{"formula": "BN", "sg": "F-43m", "case": "Be on B's site next to a vacancy of N", "xc": "HSE06", "(2+/+) defect level above the top of the valence band [eV]": 1.03, "(2+/+) defect level below the bottom of the conduction band [eV]": 4.77, "(+/0) defect level above the top of the valence band [eV]": 1.19, "donor ionization energy (+/0) [eV]": 4.61, "acceptor ionization energy (0/-) [eV]": 5.19, "(0/-) defect level below the bottom of the conduction band [eV]": 0.60}
{"formula": "m-GaTe", "case": "tellurium-site oxygen, Wyckoff position 4i (0.34, 0, 0.32)", "xc": "r²SCAN+rVV10 with HSE06 band edges", "(0/2-) defect level above the top of the valence band [eV]": 1.47, "(0/2-) defect level below the bottom of the conduction band [eV]": 0.22}
{"formula": "Ag2CdO4", "sg": "I4_1/a", "case": "interstitial hydrogen", "xc": "DD-RSH-CAM", "remark": "further charges may be stable", "(+/0) defect level above the top of the valence band [eV]": 1.81, "donor ionization energy (+/0) [eV]": 0.76}
{"formula": "ordered ZnGe0.5Si0.5N2", "sg": "P2_1", "case": "silicon monovacancy", "xc": "r²SCAN with HSE06 band edges", "remark": "further charges may be stable", "(3-/4-) defect level above the top of the valence band [eV]": 3.73, "(3-/4-) defect level below the bottom of the conduction band [eV]": 0.43}
{"formula": "InGaZnO4", "sg": "P2/m", "case": "indium-site tungsten complexed with interstitial hydrogen, modeled as an ordered alloy", "xc": "r2SCAN", "remark": "at or just beyond a band edge in HSE06", "(2+/+) defect level above the top of the valence band [eV]": 2.02}
{"formula": "LiTiF5", "sg": "C2/c", "case": "fluorine monovacancy, 8f site at (0.03, 0.26, 0.46)", "xc": "r²SCAN with HSE06 band edges", "remark": "further charges may be stable; Its formation energy is below zero at every Fermi level, so either the crystal takes up this defect in bulk, or a competing phase that would limit it isn't listed", "(+/0) defect level above the top of the valence band [eV]": 3.75, "donor ionization energy (+/0) [eV]": 2.62}
{"formula": "amorphous Al2O3", "case": "Sn on Al's site, mean over sites", "xc": "HSE06", "remark": "this method failed its lab check; a learned potential made the glass", "(+/0) defect level above the top of the valence band [eV]": 3.47, "donor ionization energy (+/0) [eV]": 2.00, "acceptor ionization energy (0/-) [eV]": 3.02, "(0/-) defect level below the bottom of the conduction band [eV]": 2.44, "(+/-) defect level above the top of the valence band [eV]": 3.24, "(+/-) defect level below the bottom of the conduction band [eV]": 2.22}
{"formula": "KPO3", "sg": "P21/c", "case": "Ba on K's site, site 4e at 0.31 0.74 0.9", "xc": "r²SCAN with HSE06 band edges", "(+/-) defect level above the top of the valence band [eV]": 5.38, "(+/-) defect level below the bottom of the conduction band [eV]": 1.66}
{"formula": "a-O0.6Ga0.4", "case": "interstitial copper, average over sites", "xc": "r2SCAN", "remark": "the same calculation in HSE06 failed its lab check; a learned potential made the glass", "(3+/2+) defect level above the top of the valence band [eV]": -0.47, "(2+/+) defect level above the top of the valence band [eV]": 1.19, "(+/-) defect level above the top of the valence band [eV]": 3.19}
{"formula": "KScO2", "sg": "R-3m", "case": "oxygen-site nitrogen", "xc": "r²SCAN with HSE06 band edges", "(3+/2+) defect level above the top of the valence band [eV]": 0.41, "(3+/2+) defect level below the bottom of the conduction band [eV]": 4.95, "(2+/+) defect level above the top of the valence band [eV]": 1.02, "(2+/+) defect level below the bottom of the conduction band [eV]": 4.35, "(+/0) defect level above the top of the valence band [eV]": 1.31, "donor ionization energy (+/0) [eV]": 4.05}
{"formula": "ZnAs2", "sg": "P21/c", "case": "As vacancy, site 4e at 0.39 0.58 0.72", "xc": "r²SCAN with HSE06 band edges", "remark": "further charges may be stable", "(+/0) defect level above the top of the valence band [eV]": 0.90, "donor ionization energy (+/0) [eV]": 0.02}
{"formula": "KCuZrSe3", "sg": "Cmcm", "case": "copper-site magnesium", "xc": "HSE06", "(+/0) defect level above the top of the valence band [eV]": 1.01, "donor ionization energy (+/0) [eV]": 0.00}
{"formula": "TiGeO4", "sg": "Cmmm", "case": "oxygen monovacancy, Wyck. 4h, x/a = 0.2, y/b = 0, z/c = 0.5", "xc": "DD-RSH-CAM", "remark": "further charges may be stable", "(2+/+) defect level above the top of the valence band [eV]": 3.50, "(+/0) defect level above the top of the valence band [eV]": 3.69}
{"formula": "GaN", "case": "gallium-site indium complexed with interstitial fluorine", "xc": "HSE06", "remark": "In_Ga–F_i(+1) is lower with its parts further apart; In_Ga–F_i can rearrange into a lower defect; the host may rearrange around In_Ga–F_i(+1)", "(+/-) defect level above the top of the valence band [eV]": 0.55, "(+/-) defect level below the bottom of the conduction band [eV]": 2.64}
{"formula": "Sr2TaN3", "sg": "Cmc2_1", "case": "nitrogen interstitial", "xc": "r²SCAN with HSE06 band edges", "acceptor ionization energy (0/-) [eV]": 2.00, "(0/-) defect level below the bottom of the conduction band [eV]": 1.29}
{"formula": "Ag2BeSiS4", "sg": "I-4", "case": "antisite silicon on the sulfur sublattice", "xc": "r²SCAN with HSE06 band edges", "remark": "further charges may be stable", "(4+/+) defect level above the top of the valence band [eV]": 0.10, "(4+/+) defect level below the bottom of the conduction band [eV]": 3.28, "(+/0) defect level above the top of the valence band [eV]": 0.93, "donor ionization energy (+/0) [eV]": 2.45, "acceptor ionization energy (0/-) [eV]": 1.79, "(0/-) defect level below the bottom of the conduction band [eV]": 1.59}
{"formula": "brannerite-type CdV2O6", "sg": "C2/m", "case": "vanadium-site nickel", "xc": "r²SCAN with HSE06 band edges", "(-/2-) defect level above the top of the valence band [eV]": 2.35, "(-/2-) defect level below the bottom of the conduction band [eV]": 1.34, "(2-/3-) defect level above the top of the valence band [eV]": 2.87, "(2-/3-) defect level below the bottom of the conduction band [eV]": 0.81}
{"formula": "BaAl2Sb2O7", "sg": "R32", "case": "oxygen monovacancy, 18f site at (-0.0, 0.59, 0.07)", "xc": "DD-RSH-CAM", "(2+/+) defect level above the top of the valence band [eV]": 2.73, "(2+/+) defect level below the bottom of the conduction band [eV]": 3.06, "(+/0) defect level above the top of the valence band [eV]": 2.74, "donor ionization energy (+/0) [eV]": 3.05, "acceptor ionization energy (0/-) [eV]": 5.49, "(0/-) defect level below the bottom of the conduction band [eV]": 0.30}
{"formula": "ordered CuBSe0.5S1.5", "sg": "C2", "case": "sulfur monovacancy, Wyck. 4c, x/a = 0.25, y/b = 0.77, z/c = 0.31", "xc": "DD-RSH-CAM", "remark": "further charges may be stable", "(2+/0) defect level above the top of the valence band [eV]": 0.97, "(2+/0) defect level below the bottom of the conduction band [eV]": 1.92, "acceptor ionization energy (0/-) [eV]": 1.64, "(0/-) defect level below the bottom of the conduction band [eV]": 1.25, "(-/2-) defect level above the top of the valence band [eV]": 2.42, "(-/2-) defect level below the bottom of the conduction band [eV]": 0.47}
{"formula": "ordered BeTe0.75Se0.25", "sg": "P-4m2", "case": "selenium monovacancy", "xc": "DD-RSH-CAM", "(2+/+) defect level above the top of the valence band [eV]": 1.59, "(2+/+) defect level below the bottom of the conduction band [eV]": 1.31, "(+/0) defect level above the top of the valence band [eV]": 1.80, "donor ionization energy (+/0) [eV]": 1.11, "(0/2-) defect level above the top of the valence band [eV]": 2.30, "(0/2-) defect level below the bottom of the conduction band [eV]": 0.60}
{"formula": "ordered ZnSe0.875S0.125", "sg": "F-43m", "case": "selenium-site fluorine, 24g (0.5, 0.25, 0.25)", "xc": "r²SCAN with HSE06 band edges", "(+/-) defect level above the top of the valence band [eV]": 1.94, "(+/-) defect level below the bottom of the conduction band [eV]": 0.53}
{"formula": "amorphous Ta2O5", "case": "interstitial Ni, mean over sites", "xc": "r2SCAN", "remark": "the same calculation in HSE06 failed its lab check; a learned potential made the glass", "(3+/2+) defect level above the top of the valence band [eV]": 0.52, "(2+/+) defect level above the top of the valence band [eV]": 2.45, "(+/0) defect level above the top of the valence band [eV]": 3.28}
{"formula": "a-O0.6667Hf0.3333", "case": "interstitial titanium, average over sites", "xc": "HSE06", "remark": "this method failed its lab check; a learned potential made the glass", "(+/0) defect level above the top of the valence band [eV]": 4.72, "donor ionization energy (+/0) [eV]": 0.93, "(2+/0) defect level above the top of the valence band [eV]": 4.59, "(2+/0) defect level below the bottom of the conduction band [eV]": 1.06}
{"formula": "LiTaO3", "sg": "Pnma", "case": "antisite tantalum on the lithium sublattice", "xc": "HSE06", "(4+/3+) defect level above the top of the valence band [eV]": 3.12, "(4+/3+) defect level below the bottom of the conduction band [eV]": 1.12, "(3+/2+) defect level above the top of the valence band [eV]": 3.71, "(3+/2+) defect level below the bottom of the conduction band [eV]": 0.53}